formula; space group; theory; remark; ratio of bulk modulus to shear modulus; longitudinal sound velocity [km/s]; S-wave velocity VS [km/s]; average elastic wave velocity vm [km/s]; Debye temp. [K]; κL,min [W/(m K)]
Y2Pd3AgGa4; P-4m2; r2SCAN meta-GGA; metallic, and in good metals electrons carry most of the heat; 5.92; 4.16; 1.54; 1.75; 197; 0.57
Hf3Fe2Ag; P4/mmm; r2SCAN meta-GGA; metallic, and in good metals electrons carry most of the heat; 2.34; 4.11; 2.14; 2.40; 277; 0.70
AgBi2F12; P-1; r²SCAN+rVV10; -; 2.43; 2.52; 1.30; 1.46; 179; 0.49
Ru2MnAl; P4/mmm; r2SCAN meta-GGA; metallic, and in good metals electrons carry most of the heat; 1.65; 6.63; 3.84; 4.26; 536; 1.4
lacunar spinel GaTi4S8; -; r2SCAN meta-GGA; -; 1.81; 5.94; 3.35; 3.72; 414; 0.98
Cu2MnSnSeS3; Cm; r2SCAN meta-GGA; -; 2.81; 4.67; 2.29; 2.58; 277; 0.67
NiIrSi2; Pmc21; r2SCAN meta-GGA; metallic, and in good metals electrons carry most of the heat; 2.19; 5.78; 3.08; 3.44; 434; 1.2
C13H14Cl2N4OZn; P2/c; r²SCAN+rVV10; -; 2.56; 3.52; 1.78; 2.00; 276; 0.85
ordered Mg0.75Hg0.25O; Pmn21; r2SCAN meta-GGA; -; 3.09; 5.59; 2.66; 2.99; 378; 1.1
ScPdAg; Cmcm; r2SCAN meta-GGA; metallic, and in good metals electrons carry most of the heat; 3.40; 4.36; 2.00; 2.26; 259; 0.69
Cu12ZnAl3; P4/mmm; r2SCAN meta-GGA; metallic, and in good metals electrons carry most of the heat; 3.25; 5.20; 2.43; 2.74; 356; 1.1
Cu2CdSnTe2Se2; Fmm2; r²SCAN+rVV10; -; 2.76; 3.75; 1.86; 2.08; 207; 0.46
YSbSe; I4/mmm; r²SCAN+rVV10; metallic, and in good metals electrons carry most of the heat; 1.68; 4.62; 2.66; 2.96; 300; 0.64
Fe2Pt2Cu3; C2/m; r2SCAN meta-GGA; metallic, and in good metals electrons carry most of the heat; 3.29; 4.55; 2.11; 2.38; 302; 0.89
Ruddlesden-Popper K3Cu2F7; -; r2SCAN meta-GGA; -; 2.59; 4.92; 2.49; 2.79; 343; 0.94
RbAuS; Cmcm; r²SCAN+rVV10; -; 2.16; 2.36; 1.26; 1.41; 137; 0.29
Pt12Ga3Sn; P4/mmm; r2SCAN meta-GGA; metallic, and in good metals electrons carry most of the heat; 2.82; 4.37; 2.15; 2.41; 289; 0.78
MgNiGe2O6; C2/c; r²SCAN+U; -; 2.33; 6.45; 3.37; 3.77; 494; 1.4
Mg2Pd2Sn; P4/mbm; r2SCAN meta-GGA; metallic, and in good metals electrons carry most of the heat; 2.81; 4.35; 2.14; 2.40; 273; 0.70
Mg2CuSn; P21/m; r2SCAN meta-GGA; metallic, and in good metals electrons carry most of the heat; 2.28; 4.39; 2.31; 2.58; 285; 0.69
SnGe2O6; C2/c; r2SCAN meta-GGA; -; 1.54; 5.38; 3.17; 3.52; 442; 1.2
ScAl2B28; P1; r2SCAN meta-GGA; -; 0.98; 12.9; 8.50; 9.31; 1393; 4.2
MgSeO4 (magnesium selenate); Pnma; r2SCAN meta-GGA; -; 1.53; 5.74; 3.39; 3.76; 483; 1.3
C20H28N4NiO14; P-1; r²SCAN+rVV10; -; 2.15; 4.82; 2.58; 2.88; 420; 1.3
La2NiSnN; P21/m; r2SCAN meta-GGA; metallic, and in good metals electrons carry most of the heat; 2.43; 4.17; 2.15; 2.41; 253; 0.58
Gd3CoNi; C2/m; r2SCAN meta-GGA; metallic, and in good metals electrons carry most of the heat; 2.36; 3.06; 1.59; 1.78; 186; 0.43
C22H30O4S2Si2; P-1; r²SCAN+rVV10; -; 2.32; 3.74; 1.96; 2.19; 304; 0.93
Mg2CoWO6; R3; r²SCAN+U; -; 2.21; 6.39; 3.39; 3.79; 514; 1.5
Fe6NiPt5; Immm; r2SCAN meta-GGA; metallic, and in good metals electrons carry most of the heat; 2.57; 4.79; 2.42; 2.72; 340; 0.95
BaPd4Ga4; I4/m; r2SCAN meta-GGA; metallic, and in good metals electrons carry most of the heat; 3.98; 4.01; 1.74; 1.96; 217; 0.57
LaZn2Ga2; I4/mmm; r2SCAN meta-GGA; metallic, and in good metals electrons carry most of the heat; 1.52; 4.65; 2.75; 3.05; 337; 0.78
BiZn2SbO6; R3; r2SCAN meta-GGA; -; 2.26; 5.07; 2.67; 2.99; 377; 1.0